Compound, Space group, System, Method, Peak p-type ZT at 600 K with the lattice thermal conductivity scaled from 300 K
CuAsTeSe, Pnma, temperature: 300, "derived from AMSET without the carriers' screening of phonons (r²SCAN's bands fitted to HSE06's, with spin-orbit coupling), and from the phonons' Boltzmann equation (r²SCAN+rVV10)", 1.01
MgTe2 (magnesium ditelluride), No. 61, "temperature: 600, bands: hse06, carriers: holes, doping: 19", "derived from AMSET without the carriers' screening of phonons (r²SCAN's bands fitted to HSE06's, with spin-orbit coupling), and from the phonons' Boltzmann equation (r²SCAN+rVV10)", 0.49